First-principles data

| Compound | Space group | System | Functional | Remark | Result |
|---|---|---|---|---|---|
| monoclinic Bi1 Cd1 I1 O2 | #11 | - | r2SCAN+rVV10 | - | electron effective mass 0.55 electron masses |
| KNaMnO2 | Cccm | at 300 K | r2SCAN+U | - | median free path (heat carriers) 3.8 nm; median speed (heat carriers) 2.5 km/s; median lifetime (heat carriers) 1.6 ps |
| cubic Fe1 Hf1 In1 Ir1 | #216 | (110) biaxial strain, ε = +1.2% | HSE06 hybrid DFT | doubtful | calculated band gap 0.7 eV |
| monoclinic barium tetrafluoroborate | #12 | (11-1) facet, terminated by 2 F over F, from the bulk band edges | HSE06 hybrid DFT | - | surface ionization energy 10.9 eV |
| cubic Al1 Fe2 Mn1 | #216 | - | r2SCAN-L | not the ground state | formation energy -0.2 eV per atom |
| cubic H4 Mn1 Rh3 | #221 | - | HSE06 hybrid DFT | - | calculated band gap 0.0 eV |
| MnAl4 | - | (110) film, about 9 Å thick ({210} on the underlying cubic axes), with Tl for the outermost Al | optPBE-vdW | - | work function 4.2 eV |
| SrBiF7 | P21/m | - | r2SCAN meta-GGA | - | gap slope with pressure 19.4 meV/GPa; calculated gap slope with log volume -1.01 eV; calculated least direct gap slope with log volume -1.01 eV; hydrostatic bulk modulus 51.7 GPa |